Simulation summary

With DFT (r2SCAN), we obtain for SrPtF$_{6}$ (strontium platinum fluoride) (R-3m) a hole eff. mass (ab plane) of 7.0 mₑ and a c-axis hole effective mass of 17 mₑ.
With r²SCAN+rVV10, we obtain for C$_{13}$H$_{10}$CuN$_{2}$O$_{6}$ (P-1) a hole eff. mass (5° from [101]) of 7.4 mₑ and a hole eff. mass (15° from [011]) of 28 mₑ.
With r²SCAN+U, we obtain for MgNiF5 (P21/c) a c-axis hole effective mass of 4.7 mₑ and a m$_{h}$* along b of 12 mₑ.
With r²SCAN+rVV10, we obtain for Cu$_{2}$PuCl$_{8}$ (copper plutonium chloride) (P-1) an effective hole mass along a direction tilted 5° from the normal to the a–b plane of 2.3 mₑ, a hole eff. mass (12° from [110]) of 7.3 mₑ and a hole eff. mass (12° from [1−10]) of 20 mₑ.
With r²SCAN+rVV10, we obtain for C$_{32}$H$_{28}$N$_{10}$O$_{4}$S$_{2}$ (P-1) an effective mass of holes at 17° to the c-axis of 36 mₑ.
Calculations on Li$_{4}$TiSnO$_{6}$ (lithium titanium tin oxide) (C2) with DFT (r2SCAN) yield an effective hole mass along a direction tilted 10° from the normal to the a–b plane of 1.4 mₑ, a hole effective mass m$_{h}$* at 10° from [100] of 3.6 mₑ and a m$_{h}$* along b of 11 mₑ.
With r²SCAN+U, we obtain for LaCrRuO6 (P-1) a hole effective mass m$_{h}$* at 5° from [100] of 4.7 mₑ, an effective mass of holes at 11° to the c-axis of 9.1 mₑ and an effective mass of holes at 11° to the ac-plane normal of 19 mₑ.
With r²SCAN+rVV10, we obtain for HoO(NO$_{3}$) (Pcca) an effective hole mass parallel to a of 1.6 mₑ and a c-axis hole effective mass of 1.6 mₑ.
Calculations on SrLuCuSeS$_{2}$ (Cmcm) with DFT (r2SCAN) yield an effective hole mass parallel to a of 0.48 mₑ, a c-axis hole effective mass of 1.0 mₑ and a m$_{h}$* along b of 4.8 mₑ.
Calculations on Na4VS4 (I-42m) with r²SCAN+rVV10 yield a hole eff. mass (ab plane) of 12 mₑ and a c-axis hole effective mass of 19 mₑ.
With DFT (r2SCAN), we obtain for CaLaAgS$_{3}$ (calcium lanthanum silver sulfide) (Cmcm) a c-axis hole effective mass of 1.2 mₑ, an effective hole mass parallel to a of 1.5 mₑ and a m$_{h}$* along b of 2.9 mₑ.
Calculations on Ba$_{3}$CoO$_{4}$ (barium cobalt oxide) (C2/c) with r²SCAN+U yield a hole eff. mass (12° from [10−1]) of 3.3 mₑ, a hole eff. mass (19° from [101]) of 7.2 mₑ and a m$_{h}$* along b of 18 mₑ.
With DFT (r2SCAN), we obtain for SrEuSi$_{2}$N$_{4}$ (I-4) a hole eff. mass (ab plane) of 37 mₑ.
Calculations on Rb$_{2}$AgVS$_{4}$ (rubidium silver vanadium sulfide) (Fddd) with r²SCAN+rVV10 yield an effective hole mass parallel to a of 0.78 mₑ, a m$_{h}$* along b of 2.0 mₑ and a c-axis hole effective mass of 5.0 mₑ.
Calculations on KEu(SeO$_{3}$)$_{2}$ (C2/c) with DFT (r2SCAN) yield a hole effective mass m$_{h}$* at 17° from [100] of 2.7 mₑ, an effective hole mass along a direction tilted 17° from the normal to the a–b plane of 10 mₑ and a m$_{h}$* along b of 19 mₑ.
Calculations on MnSiS4 (C2/m) with r²SCAN+rVV10 yield a m$_{h}$* along b of 0.26 mₑ, an effective mass of holes at 8° to the c-axis of 0.82 mₑ and a m$_{h}$ at 8° to the (100) plane normal of 3.0 mₑ.